Simulation summary

r²SCAN+rVV10 run on MgKAs (space group P4/nmm), 600 K finished: a-axis phonon thermal conductivity κph = 2.9 W/(m·K), lattice thermal conductivity along the b axis = 2.9 W/(m·K), lattice thermal conductivity along the c axis = 1.1 W/(m·K)